compound, symmetry, functional, remark, result
MnSn2, "I4/mcm, no. 140", r2SCAN meta-GGA, -, crystal elongation from the Wulff construction 1; flatness of the minimum-surface-energy crystal shape 1.008; ⟨γ⟩_Wulff 0.72 J/m^2; ΔEf (5 nm particle) 0.134 eV per atom; equilibrium crystal shape (ECS) sphericity Ψ 0.95
LaNbSi, P4/nmm, r2SCAN meta-GGA, -, crystal elongation from the Wulff construction 1; flatness of the minimum-surface-energy crystal shape 2.797; Wulff area fraction of the main facet family 55 %; ⟨γ⟩_Wulff 0.92 J/m^2; ΔEf (5 nm particle) -0.402 eV per atom; equilibrium crystal shape (ECS) sphericity Ψ 0.78
Hf3Pb2C2, P-6m2, r2SCAN meta-GGA, -, crystal elongation from the Wulff construction 1; flatness of the minimum-surface-energy crystal shape 4.35; Wulff area fraction of the main facet family 70 %; ⟨γ⟩_Wulff 0.67 J/m^2; ΔEf (5 nm particle) -0.590 eV per atom; equilibrium crystal shape (ECS) sphericity Ψ 0.63
Ir5LaSi2, "Immm, no. 71", r2SCAN meta-GGA, -, crystal elongation from the Wulff construction 1.01; flatness of the minimum-surface-energy crystal shape 1.048; Wulff area fraction of the main facet family 36 %; ⟨γ⟩_Wulff 1.93 J/m^2; ΔEf (5 nm particle) -0.487 eV per atom; equilibrium crystal shape (ECS) sphericity Ψ 0.95
As2HgSn, "I-42d, no. 122", r2SCAN+rVV10, -, crystal elongation from the Wulff construction 1.03; flatness of the minimum-surface-energy crystal shape 1; Wulff area fraction of the main facet family 42 %; ⟨γ⟩_Wulff 0.57 J/m^2; ΔEf (5 nm particle) 0.091 eV per atom; equilibrium crystal shape (ECS) sphericity Ψ 0.96
parkerite-type Bi2Rh3S2, -, r2SCAN+rVV10, -, crystal elongation from the Wulff construction 1.16; flatness of the minimum-surface-energy crystal shape 2.19; Wulff area fraction of the main facet family 47 %; ⟨γ⟩_Wulff 0.679 J/m^2; ΔEf (5 nm particle) -0.306 eV per atom; equilibrium crystal shape (ECS) sphericity Ψ 0.81
CaN2Zr, "R-3m, no. 166", r2SCAN meta-GGA, -, crystal elongation from the Wulff construction 1.04; flatness of the minimum-surface-energy crystal shape 1; Wulff area fraction of the main facet family 100 %; ⟨γ⟩_Wulff 1.06 J/m^2; equilibrium crystal shape (ECS) sphericity Ψ 0.81
Nd4AsS3, I4/mmm, r2SCAN+rVV10, -, crystal elongation from the Wulff construction 1; flatness of the minimum-surface-energy crystal shape 1.01; ⟨γ⟩_Wulff 0.83 J/m^2; ΔEf (5 nm particle) -2.037 eV per atom; A({001})/A_total from the Wulff construction 33.4 %
Sc4CS2, Cmmm, r2SCAN+rVV10, -, crystal elongation from the Wulff construction 1.14; flatness of the minimum-surface-energy crystal shape 1.037; Wulff area fraction of the main facet family 65 %; ⟨γ⟩_Wulff 1.06 J/m^2; ΔEf (5 nm particle) -1.336 eV per atom; equilibrium crystal shape (ECS) sphericity Ψ 0.83
CaHg2ZnTe4, I-4, r2SCAN+rVV10, with most of the surface rearranged, crystal elongation from the Wulff construction 1; flatness of the minimum-surface-energy crystal shape 1.02; Wulff area fraction of the main facet family 58 %; ⟨γ⟩_Wulff 0.29 J/m^2; ΔEf (5 nm particle) -0.485 eV per atom; equilibrium crystal shape (ECS) sphericity Ψ 0.92